Simulation summary

With GGA-PBEsol, we obtain for SnSi2 (Cm) a volume of the unit cell of 583.8 Å³ and a number of formula units Z of 8.